DFT results

Q: What does r2SCAN+U give for CoCu3K2F12 (P-1)?
A: The E above hull is 7 meV per atom and the mass density is 3.69 g/cm^3.

Q: What does r2SCAN+U give for PuRbBr3 (Pnma)?
A: The E above hull is 0.0 meV per atom and the mass density is 5.34 g/cm^3.

Q: What does r2SCAN+rVV10 give for C2H16B9N (P21)?
A: The E above hull is 172 meV per atom, the atomization energy per atom is 4.16 eV per atom and the mass density is 1.05 g/cm^3.

Q: What does r2SCAN+U give for NiCaF6 (R-3)?
A: The E above hull is 0.0 meV per atom and the mass density is 3.46 g/cm^3.

Task: estimate the r2SCAN+rVV10 result for C8H14CuN4O6 (P21).
Answer: E above hull 117 meV per atom, atomization energy per atom 4.62 eV per atom and mass density 1.96 g/cm^3

Task: estimate the DFT (r2SCAN) result for AcCsGeO4 (P21/m).
Answer: E above hull 34 meV per atom, atomization energy per atom 5.34 eV per atom, mass density 5.72 g/cm^3 and heat of formation with spin-orbit effects included -2.558 eV per atom

Task: estimate the r2SCAN+rVV10 result for Ba4GeP4 (P-43n).
Answer: E above hull 0.0 meV per atom, atomization energy per atom 4.17 eV per atom and mass density 4.41 g/cm^3

Task: estimate the DFT (r2SCAN) result for VY3Li3S8 (R-3m).
Answer: E above hull 59 meV per atom, atomization energy per atom 4.88 eV per atom and mass density 3.18 g/cm^3

Task: estimate the r2SCAN+rVV10 result for Bi4Al2Sr3 (C2/c).
Answer: E above hull 13 meV per atom, atomization energy per atom 3.31 eV per atom, mass density 6.21 g/cm^3 and heat of formation with spin-orbit effects included -0.674 eV per atom

Task: estimate the r2SCAN+rVV10 result for NaOH·H2O (Pbca).
Answer: E above hull 0.0 meV per atom, atomization energy per atom 3.60 eV per atom and mass density 1.89 g/cm^3
As measured, it has a density of 1710 kg/m³.

Task: estimate the r2SCAN+U+rVV10 result for MnN2H6I2 (C2/m).
Answer: E above hull 0.0 meV per atom, mass density 3.43 g/cm^3 and heat of formation with spin-orbit effects included -0.588 eV per atom
In experiments on MnN2H6I2 (phase not stated), the formation enthalpy is -124.7 kcal/mol (single crystal, 298 K).

Task: estimate the DFT (r2SCAN) result for SnHfCa2N4 (P2/m).
Answer: E above hull 46 meV per atom, atomization energy per atom 5.28 eV per atom, mass density 6.87 g/cm^3 and heat of formation with spin-orbit effects included -1.162 eV per atom

Q: What does r2SCAN+U give for CuCoS2O8 (P21/c)?
A: The E above hull is 0.0 meV per atom and the mass density is 3.79 g/cm^3.

Task: estimate the r2SCAN+U result for CoPO4 (Pna21).
Answer: E above hull 69 meV per atom and mass density 2.62 g/cm^3

Q: What does r2SCAN+U give for Li3WP2O8 (C2/m)?
A: The E above hull is 31 meV per atom and the mass density is 4.63 g/cm^3.

Task: estimate the r2SCAN+U result for ScCeNaCl6 (C2/c).
Answer: E above hull 42 meV per atom and mass density 2.82 g/cm^3

Q: What does r2SCAN+rVV10 give for Li3ScBr6 (C2)?
A: The E above hull is 3 meV per atom, the atomization energy per atom is 3.62 eV per atom and the mass density is 3.74 g/cm^3.

Task: estimate the DFT (r2SCAN) result for KCsF3 (P21/m).
Answer: E above hull 37 meV per atom, atomization energy per atom 3.20 eV per atom and mass density 3.65 g/cm^3

Q: What does r2SCAN+rVV10 give for IrHCl4 (C2/c)?
A: The E above hull is 54 meV per atom, the atomization energy per atom is 3.20 eV per atom, the mass density is 4.06 g/cm^3 and the heat of formation with spin-orbit effects included is -0.677 eV per atom.

Q: What does DFT (r2SCAN) give for W2InKO8 (P-3m1)?
A: The E above hull is 34 meV per atom, the atomization energy per atom is 5.74 eV per atom, the mass density is 5.05 g/cm^3 and the heat of formation with spin-orbit effects included is -2.234 eV per atom.

Task: estimate the DFT (r2SCAN) result for AlFeLa3S7 (P63).
Answer: E above hull 0.0 meV per atom, atomization energy per atom 5.36 eV per atom and mass density 4.39 g/cm^3

Q: What does DFT (r2SCAN) give for VNp2Li2S6 (C2/m)?
A: The E above hull is 55 meV per atom, the atomization energy per atom is 4.79 eV per atom, the mass density is 5.18 g/cm^3 and the heat of formation with spin-orbit effects included is -1.670 eV per atom.

Q: What does r2SCAN+U give for β-TiNaP2O7?
A: The E above hull is 0.0 meV per atom and the mass density is 2.98 g/cm^3.

Task: estimate the r2SCAN+rVV10 result for ScNaAt4 (P2/m).
Answer: E above hull 27 meV per atom, mass density 6.39 g/cm^3 and heat of formation with spin-orbit effects included -1.032 eV per atom

Task: estimate the DFT (r2SCAN) result for double perovskite HfMgLa2O6.
Answer: E above hull 0.0 meV per atom, atomization energy per atom 6.93 eV per atom, mass density 7.28 g/cm^3 and heat of formation with spin-orbit effects included -3.634 eV per atom

Q: What does r2SCAN+U give for PuTl2KCl6 (P21/c)?
A: The E above hull is 22 meV per atom and the mass density is 4.61 g/cm^3.

Q: What does r2SCAN+rVV10 give for Cs2NaAs (P63/mmc)?
A: The E above hull is 0.0 meV per atom, the atomization energy per atom is 1.93 eV per atom and the mass density is 3.87 g/cm^3.

Task: estimate the DFT (r2SCAN) result for CdAg2SiSeS3 (Cm).
Answer: E above hull 25 meV per atom, atomization energy per atom 3.39 eV per atom and mass density 4.79 g/cm^3

Q: What does DFT (r2SCAN) give for BiBaBO4 (P21/m)?
A: The E above hull is 79 meV per atom, the atomization energy per atom is 5.45 eV per atom, the mass density is 6.69 g/cm^3 and the heat of formation with spin-orbit effects included is -2.261 eV per atom.

Task: estimate the r2SCAN+U result for inverse spinel Al2NiO4 (Imma).
Answer: E above hull 20 meV per atom and mass density 4.51 g/cm^3
In experiments on Al2NiO4 (spinel, Fd-3m), the density is 4.45 g/cm³.

Q: What does DFT (r2SCAN) give for sillenite-type Bi12SiO20?
A: The E above hull is 16 meV per atom, the atomization energy per atom is 4.15 eV per atom, the mass density is 8.68 g/cm^3 and the heat of formation with spin-orbit effects included is -1.298 eV per atom.
In experiments on it, the density is 9.2 g/cm³ (sillenite).

Task: estimate the r2SCAN+rVV10 result for Rb6I2Cl3 (C2/m).
Answer: E above hull 48 meV per atom, atomization energy per atom 2.89 eV per atom, mass density 2.96 g/cm^3 and heat of formation with spin-orbit effects included -1.814 eV per atom